LuGa3 (Pm-3m) by GGA-PBEsol => cell volume 70.77 Å³, number of formula units Z 1
1T-HfS2 (P-3m1) by PBE+D3(BJ) => cell volume V (Z = 1) 64.54 Å³
MgCr₇S₁₂O₄₈ (P1, no. 1) by r2SCAN+U => cell volume (68 atoms) 846.6 Å³
RhCoAs₂ (Pmc2₁, no. 26) by PET-OMat-S (machine-learned potential) => unit-cell volume 117.6 Å³, number of formula units Z 2, volume per atom 14.70 Å³
In₈IrLi₂ (P4/mmm, no. 123) by r²SCAN => unit cell volume 247.8 Å³, number of formula units Z 1
MgAs2O5 (P-1) by r²SCAN => volume of the conventional unit cell (48 atoms) 765.6 Å³
GaScLi₂Se₄ (I-4, no. 82) by AM05 => unit cell volume (Z = 2) 404.5 Å³
MoPAs (Cmc2₁, no. 36) by GGA-PBE => unit-cell volume 191.7 Å³, number of formula units Z 4
SnLaO₂Br (Fmm2, no. 42) by MACE-MPA-0 (machine-learned potential) => unit cell volume 1230 Å³, number of atoms in the cell 60, volume per atom 20.49 Å³
V8O (P42/mnm) by r2SCAN+rVV10 => volume of the unit cell 221.4 Å³, number of formula units Z 2
Al₅Pd₄Co (P4/mmm, no. 123) by GGA-PBEsol => volume of the unit cell 135.6 Å³, number of atoms in the cell 10
WMo3SeTe7 (Pm) by PBE+D3(BJ) => conventional cell volume (12 atoms) 284.0 Å³
SnZrSe₂ (R-3m, no. 166) by r2SCAN+rVV10 => unit cell volume (hexagonal axes) 317.0 Å³, number of formula units Z 3
AuYbSb (P6₃mc, no. 186) by GGA-PBEsol => unit cell volume (6 atoms) 139.0 Å³
Rb2LiVS4 (Fddd) by PET-OMat-S (machine-learned potential) => volume of the unit cell (Z = 8) 1870 Å³
ZrSiAs (P4/nmm) by r²SCAN => volume of the unit cell 109.0 Å³, number of atoms in the cell 6, volume per atom 18.17 Å³
Al₃GaN₄ (R-3m, no. 166) by SCAN => unit cell volume (hexagonal axes, 24 atoms) 203.5 Å³, volume per atom 8.479 Å³
K₂GeSi₃O₉ (P6₃/m, no. 176) by r²SCAN => conventional cell volume 378.3 Å³, number of formula units Z 2
PdMnTiZr (P4mm, no. 99) by BEEF-vdW => unit cell volume (4 atoms) 64.30 Å³, volume per atom 16.08 Å³
Cs2Se2 (Pbam) by r2SCAN+rVV10 => unit cell volume (Z = 2) 296.2 Å³
Cd₂BaC₃N₆ (C2/m, no. 12) by MS0 => unit cell volume (24 atoms) 366.7 Å³
Pd₂ScSb (P6₃/mmc, no. 194) by r2SCAN+SOC => cell volume (Z = 2) 148.9 Å³, volume per atom 18.61 Å³
Ga2Al4O9 (P-3c1) by r²SCAN => unit cell volume 266.1 Å³, number of formula units Z 2, volume per atom 8.870 Å³
cristobalite-type GeO₂ (P4₁2₁2, no. 92) by GGA-PBE => unit cell volume (12 atoms) 189.8 Å³
Cu7Al (Fm-3m) by HSE => volume of the unit cell 392.2 Å³, number of formula units Z 4
ScGdSb₄ (Amm2, no. 38) by PET-OMat-S (machine-learned potential) => unit cell volume 314.6 Å³, number of atoms in the cell 12
NaBi3O4Br2 (Amm2) by r2SCANh => cell volume (20 atoms) 390.2 Å³
TaWTiC₃ (C2, no. 5) by PET-OMat-S (machine-learned potential) => unit cell volume (12 atoms) 127.7 Å³, volume per atom 10.64 Å³
VNbSrNaO₆ (Fdd2, no. 43) by GGA-PBEsol => volume of the conventional unit cell (160 atoms) 1850 Å³
BiCu4Al7O16 (P2/m) by r2SCAN+U => unit cell volume 280.3 Å³, number of atoms in the cell 28, volume per atom 10.01 Å³
ZnCdMg₂S₄ (R3m, no. 160) by PBEsol+D3(BJ) => conventional cell volume (hexagonal axes) 412.1 Å³, number of formula units Z 3, volume per atom 17.17 Å³
In₂Li₃ (R-3m, no. 166) by GGA-PBEsol => unit cell volume (hexagonal axes) 275.7 Å³, number of atoms in the cell 15